First-principles data

compound, symmetry, theory, total magnetic moment [μB per formula unit]
CdZn3Se4, I-42m, r2SCAN, 0.00
Bi2Mn4O11, C2/m, PBE+U, 0.00
polydymite (trinickel tetrasulfide), -, B3LYP, 0.00
YBeB4, Pbam, r2SCAN, 0.00
Cs15NaTa8I48, Cm, r²SCAN+rVV10, 8.00
BaHfSe2S, Pnma, r²SCAN+rVV10, 0.00
CaMgTl2, Fm-3m, r2SCAN, 0.00
RbMn2Zn2As3, P4mm, HSE06, 0.00
BaWSiN4, I-4, PBE, 0.00
TiZn16Sn15As8P24, P1, r²SCANh, 0.00
Mg3RhFeO6, C2/c, PBE+U, 0.00
Gd2YPt2CuIn3, Amm2, r2SCAN, 0.00